TiRuGa (space group I4mm) by DFT-r2SCAN => maximum sphere-projected spin moment 0.55 Bohr magnetons